First-principles data

1L-GeSe/1L-phosphorene; HSE06 with r²SCAN's spin-orbit shift; theoretical lower sheet's gap 1.554 eV; theoretical upper sheet's gap 1.819 eV
Mg2Cd2TeSe3 [C2], N on Te's site, in the growth that favours it most; r²SCAN+rVV10 with HSE06 band edges (remark: further charges may be stable); formation energy with Fermi level in mid gap 2.31 eV